First-principles data

BiSrCsO3 (space group P213)
functional: DFT-r2SCAN
unit cell volume: 581.3 Å³
number of formula units Z: 4

Al3PdIr2Sc3 (space group P-62m)
functional: DFT-r2SCAN
unit cell volume (9 atoms): 154.5 Å³

In4ScLa (space group P6/mmm)
functional: SevenNet-0 (machine-learned potential)
unit cell volume: 153.9 Å³
number of formula units Z: 1

rock-salt GaN (space group Fm-3m)
functional: DFT-PBEsol
unit cell volume: 75.18 Å³
number of formula units Z: 4
volume per atom: 9.398 Å³

Zr2SrBa3S4Te4 (space group Amm2)
functional: SevenNet-l3i5 (machine-learned potential)
unit cell volume (28 atoms): 877.9 Å³

TaMo3S7Se (space group P3m1)
functional: GFN1-xTB (tight binding)
remark: doubtful: it relaxed to a cell whose proportions differ from the given one's by over 8%
unit cell volume: 214.1 Å³
number of atoms in the cell: 12

Cu3RhCo2Zr3Si6 (space group F222)
functional: DFT-r2SCAN
unit cell volume (Z = 4): 845.8 Å³

InSnSb (space group F-43m)
functional: DFT-r2SCAN
unit cell volume: 370.2 Å³
number of formula units Z: 4

zircon-type VBiO4
functional: DFT (LDA)
unit cell volume (Z = 4): 334.4 Å³

CrMnTaS6 (space group Cm)
functional: rVV10
unit cell volume: 345.5 Å³
number of atoms in the cell: 18
volume per atom: 19.19 Å³

SrHgZn (space group P63/mmc)
functional: DFT-r2SCAN
unit cell volume: 160.3 Å³
number of atoms in the cell: 6

ZrSeTe (space group P3m1)
functional: DFT (LDA)
unit cell volume: 78.81 Å³
number of formula units Z: 1
volume per atom: 26.27 Å³

ordered GaAs0.6Sb0.4 (space group I-4m2)
functional: DFT-r2SCAN
unit cell volume: 502.2 Å³
number of atoms in the cell: 20

Zn2SSe (space group R3m)
functional: DFT-PBEsol
unit cell volume (hexagonal axes): 249.5 Å³
number of formula units Z: 3

PH4Br (space group P4/nmm)
functional: r2SCAN+rVV10
unit cell volume: 152.6 Å³
number of atoms in the cell: 12

GeH2F2 (space group C2/m)
functional: r2SCAN+rVV10
remark: doubtful
unit cell volume (Z = 2): 135.2 Å³

TiNa2Rb2Te4 (space group C222)
functional: DFT-PBEsol
unit cell volume (18 atoms): 714.3 Å³

RbGdP2Se6 (space group P21)
functional: r2SCAN+rVV10
unit cell volume (Z = 2): 547.6 Å³

IrTl2LiF6 (space group P-3m1)
functional: DFT-r2SCAN
unit cell volume: 154.7 Å³
number of atoms in the cell: 10

Bi2ZnGeO6 (space group R3)
functional: DFT-PBE
unit cell volume (hexagonal axes): 393.3 Å³
number of formula units Z: 3

CaO (space group F-43m)
functional: DFT-r2SCAN
unit cell volume (8 atoms): 141.7 Å³
volume per atom: 17.71 Å³

Ga15Cu32PdSc16 (space group Im-3m)
functional: DFT-r2SCAN
unit cell volume: 1846 Å³
number of atoms in the cell: 128

MgSrBaS2Br2 (space group Cmcm)
functional: DFT-HSE06
unit cell volume (28 atoms): 790.8 Å³

HfSi2O6 (space group C2/c)
functional: DFT-r2SCAN
unit cell volume: 456.1 Å³
number of formula units Z: 4

Ca2OBr2 (space group Ibam)
functional: DFT-r2SCAN
unit cell volume: 477.0 Å³
number of formula units Z: 4

Mo3OsPt2 (space group P21/m)
functional: DFT-r2SCAN
unit cell volume (24 atoms): 360.7 Å³

HgBe3S3Se (space group P3m1)
functional: SevenNet-0+D3(BJ) (machine-learned potential)
unit cell volume: 137.2 Å³
number of atoms in the cell: 8

V2Mn3LiTe6 (space group P-31m)
functional: r2SCAN+rVV10
unit cell volume: 280.1 Å³
number of atoms in the cell: 12

CsN3 (space group Pnma)
functional: r2SCAN+rVV10
unit cell volume: 369.0 Å³
number of atoms in the cell: 16
volume per atom: 23.06 Å³

magnetoplumbite-type Al12PbO19
functional: DFT-r2SCAN
unit cell volume (Z = 2): 592.0 Å³

RbHS (space group Cmcm)
functional: DFT-r2SCAN
unit cell volume (12 atoms): 311.7 Å³

Fe2PrC2 (space group I4/mmm)
functional: optPBE-vdW
remark: doubtful
unit cell volume: 118.0 Å³
number of atoms in the cell: 10